Crystal  Symmetry  Theory  ΔE_hull [meV/atom]  Cohesive energy [eV atom⁻¹]  ρ [g/cm³]
MoAg₂O₅  #15  r²SCAN  75  4.27  5.30